First-principles data

BaWO4 (001) covered by Pd (111) by r2SCAN+rVV10 → spacing 2.27 Å
Ni(001) on Ta2O5(111) (B-type pentoxide structure) by r2SCAN+rVV10 → spacing 1.43 Å